Computed values

compound, space group, system, theory, remark, result
Zn5TeSe4, "I-4m2, no. 119", "point defect Te_Zn, 4e site at (0, 0, 0.19), most favorable growth conditions for the defect", r2SCAN with HSE06 band edges, further charges may be stable, defect formation energy with EF halfway between the VBM and CBM 2.16 eV
Ba2Mg4In3Sn, "P-4m2, no. 115", -, r²SCAN, -, Ba 5d partial density of states at the Fermi level per eV per Ba atom 0.64; In 5s partial density of states at the Fermi level per eV per In atom 0.067; In 5p partial density of states at the Fermi level per eV per In atom 0.86; Sn 5s partial density of states at the Fermi level per eV per Sn atom 0.049; Sn 5p partial density of states at the Fermi level per eV per Sn atom 0.71